Calculated properties

[r²SCAN] LuNNiSi in P4/nmm: density = 8.824 g/cm³, mean distance to the nearest neighbour = 1.991 Å, lattice constant a = 3.568 Å, lattice constant c = 8.152 Å, mean distance from the Lu site to its 5 nearest neighbours = 2.474 Å
[r2SCAN+rVV10] Ba2PtSb3 in Fmmm: reflectance (450 nm) = 45 %, reflectance (550 nm) = 43 %, reflectance (633 nm) = 46 %, reflectance (650 nm) = 46 %
[LDA] C13H6F4O4S in P212121 (remark: doubtful: it includes the strain energy of another functional's geometry): formation energy = -0.5 eV per atom
[r²SCAN] Ti2VZnN in P4/mmm: sunlight absorbed by an opaque piece = 45 %, daylight through a 10 nm film = 17 %, width of hyperbolic range = 0.00 eV, mean interband ε2 from 800 to 2500 nm = 28